First-principles data

With r2SCAN+rVV10 with HSE06 band edges, we obtain for ZnTiO3 (0001) on a CaCO3 (0001) substrate a valence offset (film less substrate) of 1.21 eV and a conduction offset (film less substrate) of -1.16 eV. With r2SCAN+rVV10 with HSE06 band edges, we obtain for AlAs (111)A on a Zn3Mo2O9 (001) substrate a valence offset (film less substrate) of 2.41 eV and a conduction offset (film less substrate) of -0.0158 eV. Calculations on I-42d ZnSnAs2(101) on P42/mnm TiO2(110) with r2SCAN+rVV10 with HSE06 band edges yield a valence offset (film less substrate) of 2.78 eV and a conduction offset (film less substrate) of 0.05 eV. With r2SCAN+rVV10 with HSE06 band edges, we obtain for Cmc21 Ge2ON2(100) on Immm Li2PdO2(011) a valence offset (film less substrate) of -1.31 eV and a conduction offset (film less substrate) of -0.0944 eV. With r2SCAN+rVV10 with HSE06 band edges, we obtain for CaO (100) on a GaP (100) substrate a valence offset (film less substrate) of -2.80 eV and a conduction offset (film less substrate) of 0.301 eV. With r2SCAN+rVV10 with HSE06 band edges, we obtain for TiS3 (001) on an As2Se3 (010) substrate a valence offset (film less substrate) of -0.26 eV and a conduction offset (film less substrate) of -1.13 eV. Calculations on MgBr2 (0001) on a CaZn2P2 (0001) substrate with r2SCAN+rVV10 with HSE06 band edges yield a valence offset (film less substrate) of -4.03 eV and a conduction offset (film less substrate) of -0.07 eV. With HSE06, we obtain for perovskite CaSnO3 (010) on a SrTiO3 (100) substrate (remark: this method missed its lab check) a valence offset (film less substrate) of -0.59 eV and a conduction offset (film less substrate) of 0.30 eV. With r2SCAN+rVV10 with HSE06 band edges, we obtain for P63/mmc CaIn2P2(0001) on Pnma La2TiO5(001) a valence offset (film less substrate) of 2.79 eV and a conduction offset (film less substrate) of -1.16 eV. With r2SCAN+rVV10 with HSE06 band edges, we obtain for F-43m CdS(110) on P42/nmc HfO2(100) a valence offset (film less substrate) of 1.63 eV and a conduction offset (film less substrate) of -2.56 eV. Calculations on Te (10-10) on a MgO (100) substrate with r2SCAN+rVV10 with HSE06 band edges yield a valence offset (film less substrate) of 1.99 eV and a conduction offset (film less substrate) of -4.29 eV. Calculations on P4/nmm LaSF(001) on F-43m SiC(110) with r2SCAN+rVV10 with HSE06 band edges yield a valence offset (film less substrate) of -1.02 eV and a conduction offset (film less substrate) of -0.89 eV. With r2SCAN+rVV10 with HSE06 band edges, we obtain for SrS (100) on a KSnAs (10-10) substrate a valence offset (film less substrate) of -2.56 eV and a conduction offset (film less substrate) of 0.00 eV. Calculations on RuGe (110) on a cubic HfO2 (110) substrate with r2SCAN+rVV10 with HSE06 band edges yield a valence offset (film less substrate) of 3.31 eV and a conduction offset (film less substrate) of -1.57 eV. Calculations on AgGaTe2 (110) on an InGaSb2 (112) [zincblende (110)] substrate, lattice match 2 with r2SCAN+rVV10 (remark: not checked against measurements) yield a valence offset (film less substrate) of -0.41 eV and a conduction offset (film less substrate) of 0.35 eV.